{"formula": "BiMgTeO₆", "sg": "P3̄1c", "xc": "HSE06 with spin–orbit coupling", "undoped conductivity over relaxation time (300 K) [×10¹⁸ per Ω m s]": 110, "undoped conductivity over relaxation time (600 K) [×10¹⁸ per Ω m s]": 130, "undoped conductivity over relaxation time (900 K) [×10¹⁸ per Ω m s]": 140}
{"formula": "Bi₂Cu₂O₂TeSe", "sg": "P4mm", "xc": "r2SCAN with spin–orbit coupling", "remark": "The undoped crystal's own electrons and holes change the coefficient by 10 μV/K or more up to 10²⁰ per cm³ at 300 K, up to 10²⁰ at 600 K and up to 10²¹ at 900 K, and the second set's often at heavier doping and lower temperature too. Those values, of which some even have their sign reversed, hang on the gap, and on giving electrons and holes the same relaxation time. r2SCAN can close a real gap. HSE06 gives these bands a gap of 0.24 eV", "undoped conductivity over relaxation time (300 K) [×10¹⁸ per Ω m s]": 2.7, "undoped conductivity over relaxation time (600 K) [×10¹⁸ per Ω m s]": 7.7, "undoped conductivity over relaxation time (900 K) [×10¹⁸ per Ω m s]": 14}
{"formula": "Ag₂HgSiSe₂S₂", "sg": "C2", "xc": "HSE06 with spin–orbit coupling", "undoped conductivity over relaxation time (900 K) [×10¹⁸ per Ω m s]": 0.0030}
{"formula": "Zr₂TiPd₄Sb₄", "sg": "I4̄2m", "xc": "r2SCAN with spin–orbit coupling", "remark": "The undoped crystal's own electrons and holes change the coefficient by 10 μV/K or more up to 10¹⁸ per cm³ at 600 K and up to 10¹⁹ at 900 K, and the second set's often at heavier doping and lower temperature too. Those values hang on the gap, and on giving electrons and holes the same relaxation time. HSE06 gives these bands a gap of 0.79 eV", "undoped conductivity over relaxation time (300 K) [×10¹⁸ per Ω m s]": 1.1e-05, "undoped conductivity over relaxation time (600 K) [×10¹⁸ per Ω m s]": 0.018, "undoped conductivity over relaxation time (900 K) [×10¹⁸ per Ω m s]": 0.28}